DFT results

At the r2SCAN+rVV10 level, AgPbICl2 (P2_1/m) shows an effective mass of electrons in the layer plane of 0.65 mₑ, an electron DOS effective mass of 0.85 mₑ, a N_c at 300 K of 2e+19 cm^-3, an energy separation to the next conduction band of 0.38 eV, a hole mass of 0.80 mₑ and a m_h* (∥ layers) of 0.64 mₑ.
At the r2SCAN+rVV10 level, Tc3Se4Cl (P-1) shows an effective mass of electrons in the layer plane of 0.88 mₑ, an electron DOS effective mass of 2.7 mₑ, a N_c at 300 K of 1.1e+20 cm^-3, an energy separation to the next conduction band of 0.37 eV, a hole mass of 0.68 mₑ and a m_h* (∥ layers) of 0.67 mₑ.
At the r2SCAN+rVV10 level, ZrTeS4 (C2/m) shows an effective mass of electrons in the layer plane of 0.34 mₑ, an electron DOS effective mass of 0.75 mₑ, a N_c at 300 K of 1.6e+19 cm^-3, an energy separation to the next conduction band of 0.12 eV, a hole mass of 0.31 mₑ and a m_h* (∥ layers) of 0.24 mₑ.
At the r2SCAN+rVV10 level, NaScAt4 (P2/m) shows an effective mass of electrons in the layer plane of 0.77 mₑ, an electron DOS effective mass of 5.1 mₑ, a N_c at 300 K of 2.9e+20 cm^-3, an energy separation to the next conduction band of 0.60 eV, a hole mass of 0.78 mₑ and a m_h* (∥ layers) of 0.59 mₑ.
According to r2SCAN+rVV10, Tm2S2ICl (Pmm2) has an effective mass of electrons in the layer plane of 0.63 mₑ, an electron DOS effective mass of 0.80 mₑ, a N_c at 300 K of 1.8e+19 cm^-3, an energy separation to the next conduction band of 0.46 eV, a hole mass of 0.70 mₑ and a m_h* (∥ layers) of 0.47 mₑ.
At the r2SCAN+rVV10 level, CoPaTe2 (P1) shows an effective mass of electrons in the layer plane of 0.93 mₑ, an electron DOS effective mass of 2.3 mₑ, a N_c at 300 K of 9e+19 cm^-3, an energy separation to the next conduction band of 0.35 eV, a hole mass of 0.86 mₑ and a m_h* (∥ layers) of 1.5 mₑ.
According to r2SCAN+U+rVV10, AgMoCl4 (C2/c) has an effective mass of electrons in the layer plane of 4.5 mₑ, an electron DOS effective mass of 3.5 mₑ, a N_c at 300 K of 1.6e+20 cm^-3, an energy offset of the next same-spin conduction band of 0.02 eV, a hole mass of 3.9 mₑ and a m_h* (∥ layers) of 4.1 mₑ.
According to r2SCAN+rVV10, YS2Cl2 (P-1) has an effective mass of electrons in the layer plane of 8.9 mₑ, an electron DOS effective mass of 11 mₑ, a N_c at 300 K of 9.7e+20 cm^-3, an energy separation to the next conduction band of 1.76 eV, a hole mass of 10 mₑ and a m_h* (∥ layers) of 10 mₑ.
According to r2SCAN+U+rVV10, Ni(AsF6)2 (P-1) has an effective mass of electrons in the layer plane of 7.0 mₑ, an electron DOS effective mass of 12 mₑ, a N_c at 300 K of 1e+21 cm^-3, an energy offset of the next same-spin conduction band of 0.06 eV, a hole mass of 37 mₑ and a m_h* (∥ layers) of 25 mₑ.
At the r2SCAN+rVV10 level, LiBrF6 (C2/m) shows an effective mass of electrons in the layer plane of 2.0 mₑ, an electron DOS effective mass of 7.6 mₑ, a N_c at 300 K of 5.2e+20 cm^-3, an energy separation to the next conduction band of 0.44 eV, a hole mass of 4.4 mₑ and a m_h* (∥ layers) of 3.5 mₑ.
At the r2SCAN+rVV10 level, C2H4K2N2O5 (P21/c) shows an effective mass of electrons in the layer plane of 9.6 mₑ, an electron DOS effective mass of 10 mₑ, a N_c at 300 K of 8.5e+20 cm^-3, an energy separation to the next conduction band of 0.00 eV, a hole mass of 13 mₑ and a m_h* (∥ layers) of 25 mₑ.
At the r2SCAN+rVV10 level, VS2Br2 (P-1) shows an effective mass of electrons in the layer plane of 7.1 mₑ, an electron DOS effective mass of 9.3 mₑ, a N_c at 300 K of 7.1e+20 cm^-3, an energy offset of the next same-spin conduction band of 0.08 eV, a hole mass of 4.3 mₑ and a m_h* (∥ layers) of 4.4 mₑ.
At the r2SCAN+rVV10 level, KHIBr (Pm) shows an effective mass of electrons in the layer plane of 0.50 mₑ, an electron DOS effective mass of 0.42 mₑ, a N_c at 300 K of 6.8e+18 cm^-3, an energy separation to the next conduction band of 0.86 eV, a hole mass of 0.87 mₑ and a m_h* (∥ layers) of 2.0 mₑ.
According to r2SCAN+rVV10, NbTeS4 (P-1) has an effective mass of electrons in the layer plane of 0.74 mₑ, an electron DOS effective mass of 1.3 mₑ, a N_c at 300 K of 3.7e+19 cm^-3, an energy separation to the next conduction band of 0.60 eV, a hole mass of 1.8 mₑ and a m_h* (∥ layers) of 1.5 mₑ.
According to r2SCAN+rVV10, Tl2H2S (C2/m) has an effective mass of electrons in the layer plane of 0.26 mₑ, an electron DOS effective mass of 0.48 mₑ, a N_c at 300 K of 8.4e+18 cm^-3, an energy separation to the next conduction band of 1.80 eV, a hole mass of 1.9 mₑ and a m_h* (∥ layers) of 3.7 mₑ.
According to r2SCAN+rVV10, GaSeF (Pnnm) has an effective mass of electrons in the layer plane of 0.26 mₑ, an electron DOS effective mass of 0.29 mₑ, a N_c at 300 K of 3.9e+18 cm^-3, an energy separation to the next conduction band of 0.51 eV, a hole mass of 1.2 mₑ and a m_h* (∥ layers) of 4.3 mₑ.